Simulation summary

Task: estimate the r²SCAN result for a (001)-oriented surface of barium tungstate-II (O termination above 2 O).
Answer: calculated gap at face 4.11 eV

Task: estimate the r²SCAN result for a (10-10)-oriented surface of hexagonal CuDy3GeS7 (space group P6_3) (a half layer of Cu termination above 2 S) (remark: 4f levels left out).
Answer: calculated gap at face 1.80 eV

Q: What does r²SCAN give for the (100) surface of Sr2ZnHfS5 (space group Cmc21) (ending in half a plane of Sr2ZnHfS5 over Sr2ZnHfS5)?
A: The calculated gap at face is 1.11 eV.

Task: estimate the r²SCAN+rVV10 result for the (110) surface of ThTe2I2 (space group C2/m) (ending in I over Te).
Answer: calculated gap at face 0.99 eV

Q: What does r²SCAN give for a (111)-oriented surface of monoclinic F2In (space group C2/c) (F termination above F)?
A: The calculated gap at face is 1.37 eV.

Task: estimate the r²SCAN result for a (110)-oriented surface of tetragonal ordered Mg0.5Zn0.5O (space group I-42d) (MgZnO2 termination above MgZnO2).
Answer: calculated gap at face 2.35 eV

Q: What does r²SCAN give for a (101)-oriented surface of tetragonal CaCu2La2O6 (space group I4/mmm) (CuO termination above O)?
A: The calculated gap at face is 0.39 eV.